DFT results

## orthorhombic VZn5Pt3 (Imm2, orthorhombic)
hybrid DFT (HSE06) results
cell volume V (Z = 2): 261.2 Å³